Formula & Symmetry & Case & Functional & Result \\
\hline
SrSnS3 & Pnma & Sr vacancy & HSE06 hybrid DFT & transition level above valence band (0/-2) 0.99 eV; transition level below conduction band (0/-2) 0.62 eV \\
La4Zr3O12 & P1 & interstitial Zr & HSE06 hybrid DFT & transition level above valence band (+4/+3) 3.71 eV; transition level below conduction band (+4/+3) 1.76 eV; transition level above valence band (+3/+2) 4.04 eV; transition level below conduction band (+3/+2) 1.43 eV; transition level above valence band (+2/+1) 4.14 eV; transition level below conduction band (+2/+1) 1.33 eV \\